Calculated properties

PET-OMAD-S (machine-learned potential) run on In8P7Sb in P-4m2, #115 finished: cell volume = 422.5 Å³, number of formula units Z = 1